First-principles data

crystal, symmetry, theory, result
Ir2Ru, Immm, SevenNet-l3i5 (machine-learned potential), cell volume V 85.85 Å³; number of formula units Z 2
orthorhombic BaMg3O4, "Cmmm, #65", MACE-MPA-0 (machine-learned potential), unit-cell volume 204.3 Å³; number of atoms in the cell 16; volume per atom 12.77 Å³
monoclinic Fr2MnF5, "C2, #5", r2SCAN+U+rVV10, unit cell volume (32 atoms) 621.4 Å³
orthorhombic LaCo2Si, "Cmcm, #63", r²SCAN, conventional cell volume (16 atoms) 274.2 Å³
rhombohedral ordered Mg0.375Hg0.125Zn0.5S, "R3m, #160", PET-OMAD-S (machine-learned potential), cell volume (hexagonal axes) 1014 Å³; number of atoms in the cell 48
rhombohedral BaAl2SnO6, "R32, #155", r²SCAN, "volume of the conventional unit cell (hexagonal axes, Z = 3) 330.7 Å³; volume per atom 11.02 Å³"
tetragonal LaAlO3, "I4/mcm, #140", vdW-DF, volume of the conventional unit cell 230.2 Å³; number of atoms in the cell 20
tetragonal Ni17CuSn4Se4, "P4mm, #99", r²SCAN, unit cell volume 353.6 Å³; number of atoms in the cell 26
HfZr2SiO8, Immm, GGA-PBEsol, unit cell volume 273.2 Å³; number of formula units Z 2; volume per atom 11.38 Å³
Cs3CuO, P63/mmc, GGA-PBEsol, unit cell volume 373.0 Å³; number of atoms in the cell 10; volume per atom 37.30 Å³
cubic MoMnIrSi, "F-43m, #216", r²SCAN, unit cell volume (Z = 4) 214.6 Å³; volume per atom 13.41 Å³
tetragonal ZnGa2SiP4, "I-42m, #121", HSE, unit-cell volume (Z = 2) 315.9 Å³; volume per atom 19.74 Å³
SrCu2SiS4, I-4, PET-OMat-S (machine-learned potential), conventional cell volume 344.7 Å³; number of formula units Z 2
hexagonal LaPd2Al3, "P6/mmm, #191", GGA-PBEsol, conventional cell volume (Z = 1) 109.2 Å³; volume per atom 18.21 Å³
monoclinic SrTa2O6, "C2/m, #12", PET-OMAD-S+D3(BJ) (machine-learned potential), unit cell volume 256.6 Å³; number of atoms in the cell 18
rocksalt ScAs, "Fm-3m, #225", MS2, volume of the unit cell (8 atoms) 162.7 Å³